FeBaSi<sub>4</sub>O<sub>10</sub> (space group P4/nmm); DFT-HSE06; largest magnitude of the magnetisation integrated over one Fe-centred atomic sphere 3.45 Bohr magnetons